First-principles data

1. SnCoPa (F4̄3m, no. 216): r2SCAN meta-GGA unit cell volume 255.5 Å³, number of atoms in the cell 12